Calculated properties

| formula | symmetry | case | theory | remark | energy of the pair relative to the two isolated defects [eV] |
|---|---|---|---|---|---|
| Bi12Ge3Si2Te19 | Cm, #8 | two dopants in close proximity | r²SCAN+rVV10 | doubtful | -0.955 |
| Ca4O16PbY7 | C2/m, #12 | far configuration | SevenNet-l3i5+D3(BJ) (machine-learned potential) | - | -0.253 |